Q: What does r2SCAN give for V4PtS8 (P63/mmc, No. 194)?
A: The magnetic moment is 0.00 μB per formula unit.

Task: estimate the r2SCAN+U result for Mn2Ni3Mg8O13 (Cm, No. 8) (remark: the magnetic order is undecided).
Answer: total spin moment 2.00 μB/formula unit